Compound, Space group, System, Functional, Remark, Work function [eV], experiment
V3Sn, Cmcm, "(001)-oriented surface, top layer V3Sn, then V3Sn", r²SCAN, -, 4.5, -
La3HfBi5, P63/mcm, "(11-20) surface, ending in La over Bi, 2 La, 2 Bi and Hf2Bi4", r2SCAN+rVV10, -, 2.7, -
Au4Ag5In, C2/m, "(100)-oriented surface, 14.5 Å film", HSE06, "doubtful: the k-mesh, or the interpolation on it, may be too coarse", 4.4, -
Cr, Pm-3n, "(110)-oriented surface, top layer half a layer of Cr, then Cr", r²SCAN, -, 4.1, Cr (Im-3m): work function 4.5 eV (in vacuum)